Simulation summary

CaIrZn4 (Pmma) was studied in r²SCAN, where its nearest neighbours (Ir–Zn) equals 2.42 Å and its nearest neighbours (Ca–Ir) equals 2.86 Å.
Within r2SCAN+rVV10, the monoclinic Ba2TiO4(10-1)/cubic NbRuSb(110) interface is found to have a work of separation of 1.57 J/m², a shortest distance across of 1.95 Å and an interface dipole of -2.26 eV.
Within r2SCAN shifted to the HSE06 gap, Tl2PdF4 (I4/mmm) is found to have a refractive index at long wavelengths of 1.99, an electronic permittivity of 3.94, a refractive index at 589 nm of 2.08, a birefringence at long wavelengths of 0.103, a birefringence at 589 nm of 0.167 and a Abbe number of 12.
The arsenic vacancy in Ba2MgAs2 (Cmc21) (crystallographic site 4a located at 0, 0.44, 0.8) was studied in r2SCAN+rVV10 with HSE06 band edges, where its zero phonon line (electron capture at charge +2) equals 0.76 eV, its relaxation energy (electron capture at charge +2) equals 0.23 eV, its mean phonon energy (electron capture at charge +2) equals 19 meV, its lower bound on the Huang Rhys factor (electron capture at charge +2) equals 11.9, its classical barrier to nonradiative capture (electron capture at charge +2) equals 0.31 eV and its emission peak if radiative (electron capture at charge +2) equals 0.53 eV.
P-type transport in CaSn5Te6 (C2/m) was studied in r2SCAN + spin-orbit coupling (remark: The undoped crystal's own electrons and holes change the coefficient by 10 μV/K or more up to 10¹⁸ per cm³ at 600 K and up to 10¹⁹ at 900 K, and the second set's often at heavier doping and lower temperature too. Those values hang on the gap, and on giving electrons and holes the same relaxation time. r2SCAN usually makes a gap too narrow. HSE06 gives these bands a gap of 0.51 eV), where its highest power factor over relaxation time (300 K) equals 13 ×10¹⁰ W/(m K² s), its highest power factor over relaxation time (600 K) equals 40 ×10¹⁰ W/(m K² s) and its highest power factor over relaxation time (900 K) equals 66 ×10¹⁰ W/(m K² s).
Within r²SCAN, a random solid solution of ScLuO3 (Ia-3) is found to have a mixing energy of 14.9 meV/atom, an interaction parameter of 0.149 eV per shared site, a density of 6.91 g/cm³ and a volume above Vegard's law of 0.1 %.
Within r2SCAN shifted to the HSE06 gap, ErPO4 (I41/amd) is found to have a refractive index at long wavelengths of 1.73, an electronic permittivity of 3.00, a refractive index at 589 nm of 1.75, a birefringence at long wavelengths of 0.070, a birefringence at 589 nm of 0.072 and a Abbe number of 76. Measurements on it find a refractive index of 1.676 (at 589 nm, in the basal plane).
Within r²SCAN, HfGa2 (Cmmm) is found to have a mean Bader charge (Hf) of 1.24 e and a mean Bader charge (Ga) of -0.62 e.
CaAu2O4 (I41/a) was studied in r²SCAN, where its strongest infrared line equals 608 cm-1, its strongest infrared line's intensity equals 1076 km/mol, its total infrared intensity equals 3113 km/mol and its highest polar longitudinal frequency equals 675 cm-1.
Within r2SCAN+U, PbFe3(PO4)(SO4)(OH)6 (R3m) (at 300 K) is found to have a cubic forces at classical thermal displacements percent of harmonic of 15.
Within r2SCAN+rVV10, the orthorhombic Sb2Se3(100)/orthorhombic Bi2Al4O9(010) interface is found to have a work of separation of 0.18 J/m², a shortest distance across of 3.14 Å and an interface dipole of 0.28 eV.
CH3BCl5NSi (P21/m) was studied in rVV10, where its formation energy equals -0.88 eV per atom.
RbCuI2Br6 (P-1) was studied in r2SCAN+rVV10, where its electron effective mass equals 1.30 electron masses.
Within r²SCAN, ZrTa2N (P4/nmm) is found to have a states at Fermi level with spin-orbit coupling of 0.61 per eV per atom and a cohesive energy with spin-orbit coupling of 7.30 eV/atom.
Within r²SCAN, Ni2Pd3Au (P4/mmm) is found to have a plasma frequency of 5.88 eV, a rms Fermi velocity of 4.41 ×10⁵ m/s, a resistivity times mean free path of 8.66 ×10⁻¹⁶ Ω m², a lowest plasma frequency of 5.34 eV, a highest plasma frequency of 6.14 eV and a resistivity times mean free path along best axis of 7.71 ×10⁻¹⁶ Ω m².
B2AsBi (R3m) (+2% uniaxial deformation along [11-20]) was studied in GGA-PBEsol, where its energy relative to the unstrained cell equals 3.999 meV/atom and its uniaxial stress, positive in tension equals 3.642 GPa.